Calculated properties

[PW91] 2H-Si: volume of the conventional unit cell (4 atoms) = 81.82 Å³
[PBE] HgCdC2O6 (R-3): volume of the conventional unit cell (hexagonal axes, 30 atoms) = 375.5 Å³
[r²SCAN] Ba4CrCuF12 (C2/m): volume of the conventional unit cell (36 atoms) = 562.0 Å³, volume per atom = 15.61 Å³
[r²SCAN] CaTiF6 (R-3): volume of the conventional unit cell (hexagonal axes) = 419.6 Å³, number of atoms in the cell = 24, volume per atom = 17.48 Å³
[r2SCAN+U] Mo2O3 (Immm): volume of the conventional unit cell = 125.1 Å³, number of atoms in the cell = 10
[r²SCAN] Cd3ZnTe4 (Cm): volume of the conventional unit cell = 536.5 Å³, number of atoms in the cell = 16
[HSEsol] NaLiTe (Pnma): volume of the conventional unit cell = 285.4 Å³, number of formula units Z = 4, volume per atom = 23.78 Å³
[r2SCAN+rVV10] ZnNiTe (F-43m): volume of the conventional unit cell (12 atoms) = 208.3 Å³
[r²SCAN] TiScO3 (Pm-3m): volume of the conventional unit cell (Z = 1) = 55.60 Å³
[PBE] HfZrNb2O8 (P422): volume of the conventional unit cell = 134.0 Å³, number of formula units Z = 1
[HSE03] TiTa3Nb2N6 (R32): volume of the conventional unit cell (hexagonal axes) = 371.0 Å³, number of atoms in the cell = 36
[PBEsol] cubic Laves phase SrPd2 (Fd-3m): volume of the conventional unit cell = 470.4 Å³, number of formula units Z = 8, volume per atom = 19.60 Å³
[SevenNet-l3i5 (machine-learned potential)] CaYSe2 (P4/mmm): volume of the conventional unit cell (4 atoms) = 99.72 Å³, volume per atom = 24.93 Å³
[vdW-DF-C09] GeHfS2Te2 (P-3m1): volume of the conventional unit cell (6 atoms) = 139.5 Å³, volume per atom = 23.24 Å³
[SevenNet-0 (machine-learned potential)] AuAl (Pnma) (remark: doubtful: it relaxed to a cell whose proportions differ from the given one's by over 8%): volume of the conventional unit cell (8 atoms) = 141.8 Å³
[GFN1-xTB (tight binding)] In4P3N (P-43m): volume of the conventional unit cell = 193.8 Å³, number of atoms in the cell = 8, volume per atom = 24.23 Å³
[PET-OMat-S (machine-learned potential)] ZrTi3Sb2P2 (P3m1): volume of the conventional unit cell = 151.5 Å³, number of formula units Z = 1
[r²SCAN] Sr3Nb2CS4 (C2/c): volume of the conventional unit cell (Z = 16) = 3685 Å³
[MACE-MPA-0 (machine-learned potential)] Ba2ScLiO4 (P4/mmm): volume of the conventional unit cell = 141.1 Å³, number of formula units Z = 1
[r²SCAN] YMnCoSi2 (I-4m2): volume of the conventional unit cell (10 atoms) = 153.9 Å³
[r²SCAN] NiPb2 (I4/mcm): volume of the conventional unit cell = 258.8 Å³, number of formula units Z = 4
[r²SCAN] Ti4CoNi3 (Cm): volume of the conventional unit cell (Z = 2) = 213.3 Å³
[HSE06] CsNbF6 (Fm-3m): volume of the conventional unit cell = 961.9 Å³, number of atoms in the cell = 32
[rigid-ion Morse (force field)] Ca2TiSnO6 (P4/mmm): volume of the conventional unit cell (Z = 1) = 121.5 Å³
[CHGNet 0.3.0 (machine-learned potential)] Pb2MnWO6 (Fm-3m): volume of the conventional unit cell = 552.9 Å³, number of atoms in the cell = 40
[r²SCAN] YRuZn (Imma): volume of the conventional unit cell (12 atoms) = 214.4 Å³
[PET-OMAD-S (machine-learned potential)] TiRuZnSn (I-4m2): volume of the conventional unit cell (8 atoms) = 124.6 Å³, volume per atom = 15.58 Å³
[r2SCAN+D3(BJ)-ATM] Ba2LaSbO6 (C2/m): volume of the conventional unit cell = 320.9 Å³, number of atoms in the cell = 20
[r²SCAN] LaPaN2Se (I4mm): volume of the conventional unit cell (Z = 2) = 196.0 Å³
[PBEsol] HfMnGe (P-62m): volume of the conventional unit cell = 139.4 Å³, number of atoms in the cell = 9
[r2SCAN+U] Fe2RhO6 (P42/mnm): volume of the conventional unit cell = 182.9 Å³, number of atoms in the cell = 18, volume per atom = 10.16 Å³
[HSE06] Al9Ni4Pt2 (R3): volume of the conventional unit cell (hexagonal axes) = 647.3 Å³, number of formula units Z = 3, volume per atom = 14.38 Å³